{"formula": "tetragonal NbVW", "sg": "I4mm", "xc": "r2SCAN", "lowest optical phonon at the zone centre (negative if imaginary) [cm⁻¹]": 177.4}
{"formula": "Ga3BP3Sb", "sg": "Amm2", "case": "on the lattice of Al3BP3Sb", "xc": "r2SCAN", "lowest optical phonon at the zone centre (negative if imaginary) [cm⁻¹]": 81.77}
{"formula": "FrBe2BO3F2", "sg": "R32", "case": "+1% biaxial strain in the (0001) plane", "xc": "r2SCAN", "lowest optical phonon at the zone centre (negative if imaginary) [cm⁻¹]": 64.86, "mean electronic relative permittivity": 2.310, "long-wavelength refractive index (mean over directions)": 1.520, "birefringence (extraordinary less ordinary index)": -0.058}
{"formula": "WNi6Zn", "sg": "P4/mmm", "case": "+2% biaxial strain in the (001) plane", "xc": "r2SCAN", "lowest optical phonon at the zone centre (negative if imaginary) [cm⁻¹]": 136.5}
{"formula": "tetragonal TaPt", "sg": "P4/nmm", "case": "+3% biaxial strain in the (100) plane, other dimensions held", "xc": "PBEsol", "lowest optical phonon at the zone centre (negative if imaginary) [cm⁻¹]": 97.87}
{"formula": "tetragonal YScIn₆", "sg": "P4/mmm", "xc": "MACE-MPA-0 (machine-learned potential)", "lowest optical phonon at the zone centre (negative if imaginary) [cm⁻¹]": 25.16}
{"formula": "monoclinic HgZn₂CdSSe₃", "sg": "Cm", "case": "+1.5% biaxial strain in the (001) plane, other dimensions held", "xc": "r2SCAN", "lowest optical phonon at the zone centre (negative if imaginary) [cm⁻¹]": 27.39}
{"formula": "tetragonal Na₂KPS₄", "sg": "I4̄2m", "case": "on the lattice of Na2TlPS4", "xc": "r2SCAN", "lowest optical phonon at the zone centre (negative if imaginary) [cm⁻¹]": 70.97, "mean electronic relative permittivity": 3.395, "long-wavelength refractive index (mean over directions)": 1.843, "birefringence (extraordinary less ordinary index)": -0.001}
{"formula": "Lu2WO6", "sg": "I-42m", "xc": "PBEsol", "lowest optical phonon at the zone centre (negative if imaginary) [cm⁻¹]": 66.30}
{"formula": "rhombohedral BaTaP₂", "sg": "R3̄m", "xc": "PET-OMat-S (machine-learned potential)", "lowest optical phonon at the zone centre (negative if imaginary) [cm⁻¹]": 73.12}
{"formula": "rhombohedral Ta₂W₄Mo", "sg": "R3̄m", "case": "+0.8% uniaxial strain along [0001]", "xc": "PET-MAD-S 1.6 (machine-learned potential)", "lowest optical phonon at the zone centre (negative if imaginary) [cm⁻¹]": 114.8}
{"formula": "rhombohedral Hg₂Zn₃SSe₄", "sg": "R3m", "xc": "PET-OMat-S (machine-learned potential)", "lowest optical phonon at the zone centre (negative if imaginary) [cm⁻¹]": 21.90, "mean lattice thermal conductivity at 300 K [W/(m K)]": 1.799, "lattice thermal conductivity across the c axis at 300 K [W/(m K)]": 2.159, "lattice thermal conductivity along the c axis at 300 K [W/(m K)]": 1.078, "mean lattice thermal conductivity at 300 K with a single isotope of each element [W/(m K)]": 1.827}
{"formula": "ZrTiRuN3", "sg": "P312", "xc": "PET-OMat-S (machine-learned potential)", "lowest optical phonon at the zone centre (negative if imaginary) [cm⁻¹]": 84.61}
{"formula": "rhombohedral GeSb₂Se₄", "sg": "R3̄m", "case": "at 1 GPa", "xc": "r2SCAN+rVV10", "lowest optical phonon at the zone centre (negative if imaginary) [cm⁻¹]": 30.16}
{"formula": "ZrIrAgAl", "sg": "F-43m", "xc": "HSE12s", "lowest optical phonon at the zone centre (negative if imaginary) [cm⁻¹]": 65.08}
{"formula": "rhombohedral Bi2Te3", "sg": "R-3m", "xc": "PET-OMat-S+D3(BJ) (machine-learned potential)", "lowest optical phonon at the zone centre (negative if imaginary) [cm⁻¹]": 37.86}
{"formula": "hexagonal chromium monosulfide (CrS)", "sg": "P6₃/mmc", "case": "on the lattice of CrSe", "xc": "HSE06", "lowest optical phonon at the zone centre (negative if imaginary) [cm⁻¹]": -878.6}
{"formula": "NbRuMo2", "sg": "F-43m", "xc": "PET-OMAD-S (machine-learned potential)", "lowest optical phonon at the zone centre (negative if imaginary) [cm⁻¹]": 135.9}
{"formula": "monoclinic Ba₄SrAu₂S₇O", "sg": "Cm", "xc": "r2SCAN", "lowest optical phonon at the zone centre (negative if imaginary) [cm⁻¹]": 33.69}
{"formula": "trigonal Cd₂ZnTe₃", "sg": "P3m1", "xc": "Stillinger-Weber (force field)", "lowest optical phonon at the zone centre (negative if imaginary) [cm⁻¹]": 43.18}
{"formula": "AgSbAs2", "sg": "I-42d", "xc": "MACE-MPA-0 (machine-learned potential)", "lowest optical phonon at the zone centre (negative if imaginary) [cm⁻¹]": 39.27}
{"formula": "orthorhombic Al₃PSb₂", "sg": "Imm2", "case": "+4.5% biaxial strain in the (001) plane", "xc": "PBEsol", "lowest optical phonon at the zone centre (negative if imaginary) [cm⁻¹]": 68.08, "mean lattice thermal conductivity at 300 K [W/(m K)]": 24.56, "mean lattice thermal conductivity at 300 K with a single isotope of each element [W/(m K)]": 25.07}
{"formula": "hexagonal MgZn₆In", "sg": "P6̄m2", "xc": "PBEsol", "lowest optical phonon at the zone centre (negative if imaginary) [cm⁻¹]": 32.45}
{"formula": "monoclinic SrPb₅Te₆", "sg": "C2/m", "case": "at 1.5 GPa", "xc": "PBEsol", "lowest optical phonon at the zone centre (negative if imaginary) [cm⁻¹]": 34.39}